Simulation summary

[GGA-PBEsol] CoPtMn2 (I-4m2) (remark: doubtful: it relaxed to a cell whose proportions differ from the given one's by over 8%): unit-cell volume (8 atoms) = 97.47 Å³, volume per atom = 12.18 Å³
[MACE-MPA-0 (machine-learned potential)] Ge3Si3N8 (R3): unit-cell volume (hexagonal axes) = 450.5 Å³, number of formula units Z = 3